Simulation summary

When CaRh2Ga2 in I4/mmm is calculated with r2SCAN, the electronic DOS at the Fermi energy is 0.25 per eV per atom.
When TaZn3 in Pm-3m is calculated with r2SCAN, the electronic DOS at the Fermi energy is 0.29 per eV per atom.
We ran r2SCAN on WNi8Ir2 in P-1 and found that its electronic DOS at the Fermi energy is 0.95 per eV per atom.
When Pd5BiAs in P4/mmm is calculated with r2SCAN, the electronic DOS at the Fermi energy is 0.65 per eV per atom.